{"formula": "CoRb2F4", "sg": "I4/mmm", "xc": "r2SCAN+U and HSE06", "maximum polar-mode LO frequency ω_LO [cm⁻¹]": 448}
{"formula": "KSn4P3O12", "sg": "R3c", "xc": "r2SCAN", "maximum polar-mode LO frequency ω_LO [cm⁻¹]": 1114}
{"formula": "AuSrBaP", "sg": "F-43m", "xc": "r2SCAN and r2SCAN+rVV10", "maximum polar-mode LO frequency ω_LO [cm⁻¹]": 221}
{"formula": "Bi2Mo3O12", "sg": "C2/c", "xc": "r2SCAN", "maximum polar-mode LO frequency ω_LO [cm⁻¹]": 964}
{"formula": "Zn2Ge2AsP3", "sg": "C2", "xc": "r2SCAN", "maximum polar-mode LO frequency ω_LO [cm⁻¹]": 393}
{"formula": "Mg6SeS5", "sg": "C2/m", "xc": "r2SCAN", "maximum polar-mode LO frequency ω_LO [cm⁻¹]": 393}
{"formula": "Mg2SrBa3Te2O12", "sg": "R3m", "xc": "r2SCAN", "maximum polar-mode LO frequency ω_LO [cm⁻¹]": 747}
{"formula": "orthorhombic Sb2Se3", "sg": "Pnma", "xc": "r2SCAN and r2SCAN+rVV10", "maximum polar-mode LO frequency ω_LO [cm⁻¹]": 231}